r2SCAN meta-GGA run on Cu4AlSi (Cmcm) finished: R(450 nm) = 56 %, R(550 nm) = 63 %, R(633 nm) = 61 %, R(650 nm) = 62 %
HSE06 hybrid DFT run on Pb7Sn2 (P-31m) finished: near-Fermi-level density of states (DOS, window half-width ≈ 0.4 eV) = 0.430 states/eV per atom
HSE06 hybrid DFT run on CaTbScO4 (Pnma) (remark: 4f levels left out) finished: computed minimum vertical gap between the valence and conduction bands = 5.01 eV, computed band gap with SOC = 5.00 eV
r2SCAN meta-GGA run on Rb2AlH5 (Pnma) finished: H2 removal energy averaged over the entire H2 content = 0.99 eV per molecule, relative mass loss Δm/m0 on full H2 removal = 2.48 %